First-principles data

Formula  Space group  Functional  Result
Zr$_2$TiPt$_4$Sb$_4$  No. 121  r²SCAN  Zr 4d orbital occupancy per atom 3.0; DOS-weighted average of E − E$_{VBM}$ over occupied Zr 4d states -2.76 eV; Ti 3d orbital occupancy per atom 2.8; DOS-weighted average of E − E$_{VBM}$ over occupied Ti 3d states -2.04 eV; Pt 5d orbital occupancy per atom 8.9; DOS-weighted average of E − E$_{VBM}$ over occupied Pt 5d states -3.98 eV
Sr$_6$PdPt  No. 148  r²SCAN  Pd 4d orbital occupancy per atom 9.8; centroid of the occupied Pd 4d PDOS (E$_F$ = 0) -2.89 eV; Pt 5d orbital occupancy per atom 9.6; centroid of the occupied Pt 5d PDOS (E$_F$ = 0) -3.01 eV
Ca$_2$Zn$_4$GaGe$_3$  No. 115  r²SCAN  Zn 3d orbital occupancy per atom 10; centroid of the occupied Zn 3d PDOS (E$_F$ = 0) -7.91 eV; Ga 4s orbital occupancy per atom 1.5; centroid of the occupied Ga 4s PDOS (E$_F$ = 0) -6.24 eV; Ga 4p orbital occupancy per atom 2.8; centroid of the occupied Ga 4p PDOS (E$_F$ = 0) -3.40 eV
BaMnO2At  Cmcm  r2SCAN+U+rVV10  At 6p orbital occupancy per atom 5.7; DOS-weighted average of E − E$_{VBM}$ over occupied At 6p states -1.24 eV
NaCaNbO$_4$  No. 63  r²SCAN  Nb 4d orbital occupancy per atom 2.7; DOS-weighted average of E − E$_{VBM}$ over occupied Nb 4d states -2.76 eV; O 2p orbital occupancy per atom 5.0; DOS-weighted average of E − E$_{VBM}$ over occupied O 2p states -1.58 eV
NaMnGeF$_5$  No. 15  r2SCAN+U  Mn 3d orbital occupancy per atom 5.1; DOS-weighted average of E − E$_{VBM}$ over occupied Mn 3d states -1.73 eV; Ge 4s orbital occupancy per atom 1.7; DOS-weighted average of E − E$_{VBM}$ over occupied Ge 4s states -4.27 eV; Ge 4p orbital occupancy per atom 0.9; DOS-weighted average of E − E$_{VBM}$ over occupied Ge 4p states -4.53 eV
Rb$_3$In$_3$SnO$_8$  No. 166  r²SCAN  Rb 4p orbital occupancy per atom 5.9; DOS-weighted average of E − E$_{VBM}$ over occupied Rb 4p states -9.64 eV; In 5s orbital occupancy per atom 0.6; DOS-weighted average of E − E$_{VBM}$ over occupied In 5s states -4.03 eV; In 5p orbital occupancy per atom 0.7; DOS-weighted average of E − E$_{VBM}$ over occupied In 5p states -2.35 eV
LaRhCu$_2$  No. 59  r²SCAN  La 5d orbital occupancy per atom 2.3; centroid of the occupied La 5d PDOS (E$_F$ = 0) -2.51 eV; La 4f orbital occupancy per atom 0.2; centroid of the occupied La 4f PDOS (E$_F$ = 0) -2.01 eV; Rh 4d orbital occupancy per atom 8.5; centroid of the occupied Rh 4d PDOS (E$_F$ = 0) -2.49 eV
RbPaIrO$_6$  No. 74  r²SCAN  Rb 4p orbital occupancy per atom 6.0; DOS-weighted average of E − E$_{VBM}$ over occupied Rb 4p states -9.91 eV; Pa 6d orbital occupancy per atom 1.6; DOS-weighted average of E − E$_{VBM}$ over occupied Pa 6d states -3.32 eV; Pa 5f orbital occupancy per atom 1.5; DOS-weighted average of E − E$_{VBM}$ over occupied Pa 5f states -2.00 eV
YNiGa  Pnma  r²SCAN  Ga 4p orbital occupancy per atom 2.5; centroid of the occupied Ga 4p PDOS (E$_F$ = 0) -2.34 eV
Ac2Au4ZnSi3  P-4m2  r²SCAN  Ac 6d orbital occupancy per atom 2.5; centroid of the occupied Ac 6d PDOS (E$_F$ = 0) -3.15 eV; Ac 5f orbital occupancy per atom 0.5; centroid of the occupied Ac 5f PDOS (E$_F$ = 0) -3.60 eV; Au 5d orbital occupancy per atom 9.5; centroid of the occupied Au 5d PDOS (E$_F$ = 0) -5.42 eV
KPu(PO$_4$)$_2$  No. 12  r2SCAN+U  K 3p orbital occupancy per atom 6.0; DOS-weighted average of E − E$_{VBM}$ over occupied K 3p states -10.79 eV; Pu 6d orbital occupancy per atom 1.5; DOS-weighted average of E − E$_{VBM}$ over occupied Pu 6d states -4.37 eV; Pu 5f orbital occupancy per atom 4.6; DOS-weighted average of E − E$_{VBM}$ over occupied Pu 5f states -2.25 eV